{"compound": "HfTiCSi", "space_group": "R3m", "method": "r2SCAN", "cell volume (hexagonal axes) [Å³]": 171.7, "number of atoms in the cell": 12}
{"compound": "Cd3Zn4SSe6", "space_group": "Cm", "method": "HSE06", "unit cell volume [Å³]": 699.2, "number of atoms in the cell": 28, "volume per atom [Å³]": 24.97}
{"compound": "Pd2CuSn4", "space_group": "C2/m", "method": "PET-MAD-S 1.6 (machine-learned potential)", "unit-cell volume (14 atoms) [Å³]": 292.5}
{"compound": "BAl3As4", "space_group": "P-4m2", "method": "PBE", "conventional cell volume [Å³]": 168.2, "number of formula units Z": 1}
{"compound": "Ga4AsSb3", "space_group": "Amm2", "method": "PBEsol+D3", "unit-cell volume [Å³]": 427.0, "number of formula units Z": 2, "volume per atom [Å³]": 26.69}
{"compound": "Hg5S2Se2Te", "space_group": "R3m", "method": "r2SCAN", "unit cell volume (hexagonal axes) [Å³]": 877.3, "number of atoms in the cell": 30}
{"compound": "MnS (manganese sulfide)", "space_group": "I-4m2", "method": "PET-OMat-S (machine-learned potential)", "remark": "doubtful", "unit cell volume [Å³]": 90.42, "number of formula units Z": 2}
{"compound": "BeZn2O3", "space_group": "Imm2", "method": "PBE", "cell volume (12 atoms) [Å³]": 123.8}
{"compound": "Pb2Zn3S5", "space_group": "R3m", "method": "PBEsol", "cell volume (hexagonal axes) [Å³]": 722.9, "number of atoms in the cell": 30}
{"compound": "SrNiN", "space_group": "Pnma", "method": "r2SCAN", "unit cell volume [Å³]": 625.0, "number of formula units Z": 12, "volume per atom [Å³]": 17.36}
{"compound": "RhPd", "space_group": "R-3m", "method": "PBEsol", "cell volume V (hexagonal axes) [Å³]": 168.1, "number of atoms in the cell": 12}
{"compound": "Pt2Zn", "space_group": "Pmma", "method": "r2SCAN", "cell volume [Å³]": 525.6, "number of atoms in the cell": 36, "volume per atom [Å³]": 14.60}
{"compound": "Mg12W11SeO48", "space_group": "C2", "method": "r2SCANh", "unit cell volume (144 atoms) [Å³]": 1549, "volume per atom [Å³]": 10.76}
{"compound": "alpha-quartz silica", "method": "PBE+D3(BJ)", "conventional cell volume (Z = 3) [Å³]": 110.8}
{"compound": "Sn3PtS8", "space_group": "R-3m", "method": "PBE", "unit cell volume (hexagonal axes, 36 atoms) [Å³]": 854.8}
{"compound": "Mg2Zn3O5", "space_group": "R3m", "method": "PBEsol", "conventional cell volume (hexagonal axes) [Å³]": 355.1, "number of formula units Z": 3}
{"compound": "KMnF3 (potassium manganese fluoride)", "space_group": "Imma", "method": "r2SCAN+U", "volume of the unit cell [Å³]": 293.4, "number of formula units Z": 4}
{"compound": "Ga3SiCN3", "space_group": "Pm", "method": "r2SCAN", "cell volume V (8 atoms) [Å³]": 88.24}
{"compound": "B2 ScAg", "space_group": "Pm-3m", "method": "optB86b-vdW", "cell volume V (2 atoms) [Å³]": 39.35}
{"compound": "LaPd4Sn2", "space_group": "P4_2/mnm", "method": "MACE-MPA-0 (machine-learned potential)", "unit-cell volume [Å³]": 286.6, "number of atoms in the cell": 14}
{"compound": "Cr2Pd6Ni", "space_group": "Fmmm", "method": "PET-OMat-S (machine-learned potential)", "remark": "not the ground state", "volume of the unit cell (Z = 4) [Å³]": 516.4}
{"compound": "Ni2MnGa", "space_group": "I4/mmm", "method": "r2SCAN", "unit cell volume [Å³]": 95.92, "number of atoms in the cell": 8}
{"compound": "LaCuCoSn2", "space_group": "P4/nmm", "method": "PBE", "cell volume (10 atoms) [Å³]": 211.2}
{"compound": "In3SbTe2 (IST)", "space_group": "P-3m1", "method": "r2SCAN", "volume of the unit cell (Z = 1) [Å³]": 176.1}